First-principles data

Formula	Space group	Theory	Result
Ru₂ZrO₇	C2/c	r²SCAN+rVV10	cell volume V 448.8 Å³; number of atoms in the cell 40
SnPdLa	F4̄3m	r²SCAN+rVV10	conventional cell volume (12 atoms) 319.2 Å³
PbSrSSe	R3m	r2SCAN	unit cell volume (hexagonal axes) 345.9 Å³; number of atoms in the cell 12; volume per atom 28.83 Å³
TaW3	Fm-3m	LDA	unit cell volume 251.0 Å³; number of formula units Z 4
CrHfN₂	P4/mmm	MACE-MPA-0 (machine-learned potential)	volume of the conventional unit cell 41.48 Å³; number of formula units Z 1; volume per atom 10.37 Å³
GaCuPt₂	P4/mmm	r2SCAN	unit cell volume (Z = 1) 55.84 Å³; volume per atom 13.96 Å³
CaAu2In	Fm-3m	r²SCAN-L	volume of the unit cell 349.1 Å³; number of formula units Z 4
Nb6SnSb	Pm-3	PBEsol	unit cell volume (8 atoms) 144.4 Å³
C₁₃H₆O₄S₅	Cm	r²SCAN+rVV10	conventional cell volume 724.1 Å³; number of atoms in the cell 56; volume per atom 12.93 Å³
α-GaGeTe	-	SevenNet-0+D3(BJ) (machine-learned potential)	cell volume (hexagonal axes) 506.2 Å³; number of formula units Z 6
MgHg2O3	P3m1	PET-OMAD-S (machine-learned potential)	cell volume V 91.06 Å³; number of atoms in the cell 6; volume per atom 15.18 Å³
GaNa₂BO₄	I4̄	r2SCAN	unit cell volume (Z = 2) 169.1 Å³; volume per atom 10.57 Å³
Al₂Co₄FeW	R3̄m	MACE-MPA-0 (machine-learned potential)	volume of the conventional unit cell (hexagonal axes) 290.8 Å³; number of formula units Z 3
InGaP2	P3m1	MACE-MPA-0 (machine-learned potential)	volume of the unit cell 95.34 Å³; number of formula units Z 1
Ga₂La₅	C2/c	r2SCAN	cell volume V 929.6 Å³; number of atoms in the cell 28; volume per atom 33.20 Å³
LaAsO3	R3m	MACE-MPA-0 (machine-learned potential)	conventional cell volume (hexagonal axes) 316.7 Å³; number of formula units Z 3
ZnPbTe₂	R3m	rVV10	conventional cell volume (hexagonal axes) 429.4 Å³; number of formula units Z 3
Ca5Ge3	I4/mcm	r2SCAN	unit cell volume 875.8 Å³; number of formula units Z 4
Al₂In₃P₄Sb	Imm2	r²SCAN+D3(BJ)	volume of the conventional unit cell (20 atoms) 496.7 Å³; volume per atom 24.83 Å³
SnSc₂O₄	C2/c	r²SCAN+rVV10	volume of the unit cell 799.1 Å³; number of atoms in the cell 56
GaRhRuTa	I4̄m2	r2SCAN	unit cell volume (Z = 2) 117.4 Å³
TiSr₂O₄	P2₁/m	r2SCAN	volume of the conventional unit cell 231.8 Å³; number of formula units Z 2; volume per atom 16.56 Å³
MgK₂C₂O₆	R3̄m	r2SCAN	unit cell volume (hexagonal axes) 394.3 Å³; number of atoms in the cell 33
AgAuCaSi₂	F222	PET-MAD-S 1.6 (machine-learned potential)	conventional cell volume 378.3 Å³; number of formula units Z 4
TiZrZn₂O₆	R3	rigid-ion Morse (force field)	conventional cell volume (hexagonal axes) 324.2 Å³; number of formula units Z 3; volume per atom 10.81 Å³
In₂YSbTe₆	Pm	LDA	volume of the unit cell (10 atoms) 311.0 Å³
GaCu₈Si₂	Immm	PBEsol	unit cell volume 267.4 Å³; number of formula units Z 2; volume per atom 12.15 Å³
In₁₈Mn₆Dy₄Er	I4̄	PBE	unit cell volume 1402 Å³; number of formula units Z 2; volume per atom 24.17 Å³
AlLi₃H₆	R3̄	PBE	unit cell volume (hexagonal axes, 60 atoms) 526.2 Å³
Al₄Ag₄Ca₃	I4̄3m	r2SCAN	cell volume V 497.6 Å³; number of atoms in the cell 22
demicheleite-(I) (BiSI)	Pnma	rev-vdW-DF2	unit cell volume (Z = 4) 369.6 Å³
Cd₅S₂Se₂Te	Cm	HSE06	volume of the unit cell 572.9 Å³; number of atoms in the cell 20